{"formula": "AgNb3Pd", "sg": "I4mm, no. 107", "xc": "r²SCAN", "energy above the hull (EAH) [meV per atom]": 69, "atomization energy per atom [eV per atom]": 5.34, "electronic density of states at the Fermi level N(EF) [per eV per atom]": 0.56, "unrenormalized Sommerfeld coefficient γ0 [mJ/(mol K²)]": 6.60, "D_calc [g/cm^3]": 9.51}
{"formula": "ordered Ta1.5Nb1.5Ru", "sg": "Immm, no. 71", "xc": "r²SCAN", "energy above the hull (EAH) [meV per atom]": 30, "atomization energy per atom [eV per atom]": 7.24, "electronic density of states at the Fermi level N(EF) [per eV per atom]": 0.42, "unrenormalized Sommerfeld coefficient γ0 [mJ/(mol K²)]": 3.92, "D_calc [g/cm^3]": 12.62, "formation energy with SOC [eV per atom]": -0.271}
{"formula": "AuCu3Zn4", "sg": "P4/mmm, no. 123", "xc": "r²SCAN", "energy above the hull (EAH) [meV per atom]": 11, "atomization energy per atom [eV per atom]": 2.75, "electronic density of states at the Fermi level N(EF) [per eV per atom]": 0.27, "unrenormalized Sommerfeld coefficient γ0 [mJ/(mol K²)]": 5.04, "D_calc [g/cm^3]": 10.14, "formation energy with SOC [eV per atom]": -0.135}
{"formula": "Ba2NiRh2", "sg": "Immm, no. 71", "xc": "r²SCAN", "energy above the hull (EAH) [meV per atom]": 76, "atomization energy per atom [eV per atom]": 4.02, "electronic density of states at the Fermi level N(EF) [per eV per atom]": 0.57, "unrenormalized Sommerfeld coefficient γ0 [mJ/(mol K²)]": 6.75, "D_calc [g/cm^3]": 7.63}
{"formula": "PdSe2TeY4", "sg": "P2/m, no. 10", "xc": "r2SCAN+rVV10", "energy above the hull (EAH) [meV per atom]": 74, "atomization energy per atom [eV per atom]": 5.31, "electronic density of states at the Fermi level N(EF) [per eV per atom]": 0.56, "unrenormalized Sommerfeld coefficient γ0 [mJ/(mol K²)]": 10.48, "D_calc [g/cm^3]": 6.15, "formation energy with SOC [eV per atom]": -1.590}
{"formula": "AsB2InNb4", "sg": "P-6m2, no. 187", "xc": "r²SCAN", "energy above the hull (EAH) [meV per atom]": 54, "atomization energy per atom [eV per atom]": 6.05, "electronic density of states at the Fermi level N(EF) [per eV per atom]": 0.28, "unrenormalized Sommerfeld coefficient γ0 [mJ/(mol K²)]": 5.20, "D_calc [g/cm^3]": 7.68}
{"formula": "Gd2In", "sg": "P6_3/mmc, no. 194", "xc": "r²SCAN", "energy above the hull (EAH) [meV per atom]": 0.0, "atomization energy per atom [eV per atom]": 3.96, "electronic density of states at the Fermi level N(EF) [per eV per atom]": 0.85, "unrenormalized Sommerfeld coefficient γ0 [mJ/(mol K²)]": 6.00, "D_calc [g/cm^3]": 8.23}
{"formula": "Cu2Si3Y3", "sg": "Cmcm, no. 63", "xc": "r²SCAN", "energy above the hull (EAH) [meV per atom]": 54, "atomization energy per atom [eV per atom]": 4.99, "electronic density of states at the Fermi level N(EF) [per eV per atom]": 0.57, "unrenormalized Sommerfeld coefficient γ0 [mJ/(mol K²)]": 10.80, "D_calc [g/cm^3]": 5.06}
{"formula": "EuPd2Pt3", "sg": "P6/mmm, no. 191", "xc": "r²SCAN", "energy above the hull (EAH) [meV per atom]": 0.0, "atomization energy per atom [eV per atom]": 5.19, "electronic density of states at the Fermi level N(EF) [per eV per atom]": 1.25, "unrenormalized Sommerfeld coefficient γ0 [mJ/(mol K²)]": 17.58, "D_calc [g/cm^3]": 14.39, "formation energy with SOC [eV per atom]": -0.609}
{"formula": "Mg6Ni5Rh", "sg": "Cmmm, no. 65", "xc": "r²SCAN", "energy above the hull (EAH) [meV per atom]": 53, "atomization energy per atom [eV per atom]": 3.42, "electronic density of states at the Fermi level N(EF) [per eV per atom]": 0.32, "unrenormalized Sommerfeld coefficient γ0 [mJ/(mol K²)]": 9.1, "D_calc [g/cm^3]": 5.42}
{"formula": "Ni2Pd3", "sg": "C2/c", "xc": "r²SCAN", "energy above the hull (EAH) [meV per atom]": 47, "atomization energy per atom [eV per atom]": 4.29, "electronic density of states at the Fermi level N(EF) [per eV per atom]": 0.87, "unrenormalized Sommerfeld coefficient γ0 [mJ/(mol K²)]": 10.30, "D_calc [g/cm^3]": 10.78}
{"formula": "CoLa8Rh3", "sg": "R-3m, no. 166", "xc": "r²SCAN", "energy above the hull (EAH) [meV per atom]": 47, "atomization energy per atom [eV per atom]": 4.82, "electronic density of states at the Fermi level N(EF) [per eV per atom]": 0.88, "unrenormalized Sommerfeld coefficient γ0 [mJ/(mol K²)]": 25.0, "D_calc [g/cm^3]": 6.48}